Calculated properties

* CdS in R3m: r²SCAN+SOC undoped Seebeck coefficient with scattering by density of states (900 K) -898 μV/K
* monoclinic FeV3O8 in Cm, no. 8: r²SCAN+U hole mass (along b) 4.4 m_e, hole mass (at 8° from the normal to the ab plane) 35 m_e
* triclinic C8H20S2Si2 in P-1, no. 2: r²SCAN+rVV10 shifted to the HSE06 gap refractive index at long wavelengths 1.67, electronic permittivity 2.80, refractive index at 589 nm 1.70, birefringence at long wavelengths 0.035, birefringence at 589 nm 0.038, Abbe number 45
* rhombohedral rubidium hexafluoroiridate(V) in R-3m, no. 166: r2SCAN meta-GGA (remark: doubtful) lowest optical phonon at the zone centre (negative if imaginary) -174.3 cm⁻¹
* monoclinic C7H6N2S3 in P21/c, no. 14: r²SCAN+rVV10 shifted to the HSE06 gap calculated onset above band gap 0.17 eV, onset of direct absorption at 10 per μm 2.48 eV, direct absorption at 589 nm 0.00 per μm, efficiency of an ideal solar cell 0.5 μm thick by direct absorption 12.6 %
* monoclinic ZnBeSe2 in Cm, no. 8: r2SCAN meta-GGA (remark: signs depend on the cell's orientation) piezoelectric strain coefficient (d11) 0.7 pC/N, piezoelectric strain coefficient (d12) -0.3 pC/N, piezoelectric strain coefficient (d13) 0.2 pC/N, piezoelectric strain coefficient (d15) 1.5 pC/N, piezoelectric strain coefficient (d24) 0.3 pC/N, piezoelectric strain coefficient (d26) -1.5 pC/N
* Ba2CuF7 in C2/c: r2SCAN meta-GGA (remark: has imaginary modes) most imaginary phonon frequency -18 cm-1, highest phonon frequency 678 cm-1, highest longitudinal phonon frequency at gamma 678 cm-1
* monoclinic FeCo5 in C2/m, no. 12: r2SCAN meta-GGA electrons per atom (filled shells, Fe 3d) 6.7, band centre from the Fermi level (filled shells, Fe 3d) -2.97 eV, electrons per atom (filled shells, Co 3d) 7.8, band centre from the Fermi level (filled shells, Co 3d) -2.83 eV
* orthorhombic HfTi2GeO8 in Cmmm, no. 65: HSE03 calculated band gap 3.22 eV
* Bi5Al2O12 in C2/m: r2SCAN meta-GGA electrons per atom (filled shells, Bi 6s) 1.6, band centre from the Fermi level (filled shells, Bi 6s) -8.52 eV, electrons per atom (filled shells, Bi 6p) 1.3, band centre from the Fermi level (filled shells, Bi 6p) -4.25 eV, electrons per atom (filled shells, Al 3p) 0.6, band centre from the Fermi level (filled shells, Al 3p) -4.05 eV
* orthorhombic TbCoSi2 in Cmcm, no. 63: r2SCAN meta-GGA elastic constant (C44) 82.1 GPa, elastic constant (C55) 51.5 GPa, elastic constant (C66) 72.6 GPa
* orthorhombic NbVS4 in Cmm2, no. 35: r²SCAN+rVV10 (remark: elastically unstable) elastic constant (C11) 181 GPa, elastic constant (C12) 10.4 GPa, elastic constant (C13) 55.3 GPa, elastic constant (C22) 42.9 GPa, elastic constant (C23) 4.6 GPa, elastic constant (C33) 175 GPa
* RbLiPb2Br6 in R3: r²SCAN+rVV10 electron mass (in the ab plane) 0.95 m_e, electron mass (along c) 0.60 m_e
* V2Mo3Cr4 in P-3m1: r2SCAN meta-GGA volume 13.6 Å³ per atom
* Na3Tl3SnO8 in R-3m: r2SCAN meta-GGA hole mass (in the ab plane) 1.9 m_e
* orthorhombic BaRhSb2 in Cmcm, no. 63: r²SCAN+rVV10 colour CIELAB (L*) 72, colour CIELAB (a*) -1, colour CIELAB (b*) 4, colour CIELAB (C*) 5
* trigonal Cd3HgZn2Te6 in P3m1, no. 156, at 1 GPa: PET-OMat-S (machine-learned potential) (remark: without LO-TO splitting) highest zone-center phonon frequency 181 cm⁻¹
* trigonal LuPdAs in P31m, no. 157, neutral Pd-on-Lu antisite, 27-atom supercell, elemental reference states: BEEF-vdW (remark: doubtful: it includes the strain energy of another functional's geometry) formation energy 2.36 eV
* cubic SrPdSi in P213, no. 198: r2SCAN meta-GGA states at the Fermi level per eV per atom of its element (Sr 4d) 0.18, states at the Fermi level per eV per atom of its element (Pd 4d) 0.087, states at the Fermi level per eV per atom of its element (Si 3p) 0.26
* monoclinic ordered CuGaTe0.5S1.5(001) surface in C2, no. 5, outermost layer Cu, subsurface Te, from the bulk band edges: HSE06 hybrid DFT surface ionization energy 5.50 eV
* orthorhombic Ag2Br2F in Pnma, no. 62: r2SCAN meta-GGA daylight through a 10 nm film 92 %, width of hyperbolic range 0.43 eV, mean interband ε2 from 800 to 2500 nm 13
* CaBi4Cu3O12 in Im-3: r²SCAN+U field gradient's asymmetry (Cu) 0.46, quadrupole coupling size (Cu) 35.0 MHz, highest NQR line (Cu) 18.1 MHz, field gradient Vzz (O) -9.55 ×10²¹ V/m², field gradient's asymmetry (O) 0.63, quadrupole coupling size (O) 5.91 MHz
* monoclinic BiCdBr in Cm, no. 8: r²SCAN+rVV10 shifted to the HSE06 gap calculated onset above band gap 0.40 eV, onset of direct absorption at 10 per μm 1.85 eV, direct absorption at 589 nm 15 per μm, efficiency of an ideal solar cell 0.5 μm thick by direct absorption 20.3 %
* K2ThGeTe4 in P2/m: r²SCAN+rVV10 mean Bader charge (K) 0.79 e, mean Bader charge (Th) 2.04 e, mean Bader charge (Ge) 0.57 e, mean Bader charge (Te) -1.05 e
* LaPd2SnSb in P4/nmm: r2SCAN meta-GGA electrons per atom (filled shells, Sn 5s) 1.4, band centre from the Fermi level (filled shells, Sn 5s) -7.74 eV, electrons per atom (filled shells, Sn 5p) 2.7, band centre from the Fermi level (filled shells, Sn 5p) -3.16 eV, electrons per atom (filled shells, Sb 5s) 1.5, band centre from the Fermi level (filled shells, Sb 5s) -10.05 eV
* hexagonal Ti3PdC2 in P63/mmc, no. 194: r2SCAN meta-GGA states at the Fermi level 0.73 per eV per atom
* trigonal NaMnPuCl6 in P-31c, no. 163: r²SCAN+U band centre from the valence band top (filled shells, Cl 3p) -2.81 eV
* triclinic C4H9N4Sb in P-1, no. 2: r²SCAN+rVV10 bulk over shear modulus 1.99, longitudinal sound speed 2.86 km/s, transverse sound speed 1.57 km/s, mean sound speed 1.75 km/s, Debye temperature 240 K, minimum lattice thermal conductivity 0.71 W/(m K)
* monoclinic LaRhSi2 in P21/m, no. 11, neutral Si vacancy (6-fold site), 32 atoms per supercell: r2SCAN meta-GGA mean outward shift of the defect site's first shell of neighbours 0.063 Å, largest shift of a host atom 0.209 Å
* orthorhombic BaPdS2 in Cmcm, no. 63, Pm substituting for Pd, growth conditions giving the lowest defect formation energy: r²SCAN+rVV10 with HSE06 band edges (remark: further charges may be stable) formation energy with Fermi level in mid gap 1.79 eV
* monoclinic Rb2CeAu2Se4 in C2/m, no. 12: HSE06 hybrid DFT calculated least direct gap 1.08 eV, calculated band gap with spin-orbit coupling 0.79 eV, calculated least direct gap with spin-orbit coupling 0.97 eV
* monoclinic Ba2CeThO6 in P21/c, no. 14: r2SCAN meta-GGA distance to the next valence band 0.00 eV